{"compound": "Pb(SeH)Br", "space_group": "C2/m", "method": "r²SCAN+rVV10", "centre of gravity of the occupied Se 4p states with respect to the top of the valence band [eV]": -2.22, "Br 4p orbital occupancy per atom": 5.4, "centre of gravity of the occupied Br 4p states with respect to the top of the valence band [eV]": -2.20}